Ce₂ONCl (No. 156) by DFT-r2SCAN -> mean Bader charge (Ce) 1.93 e, mean Bader charge (O) -1.35 e, mean Bader charge (N) -1.68 e, mean Bader charge (Cl) -0.83 e
Y₅PtCu₂ (No. 140) by DFT-r2SCAN -> mean Bader charge (Y) 1.35 e, mean Bader charge (Pt) -3.16 e, mean Bader charge (Cu) -1.79 e
Sn₃O(PO₄)₃ (No. 11) by DFT-r2SCAN -> mean Bader charge (Sn) 2.49 e, mean Bader charge (P) 3.88 e, mean Bader charge (O) -1.47 e
C₂₆H₂₂N₆S₈ (No. 2) by r²SCAN+rVV10 -> mean Bader charge (C) 0.16 e, mean Bader charge (H) 0.06 e, mean Bader charge (N) -1.28 e, mean Bader charge (S) 0.28 e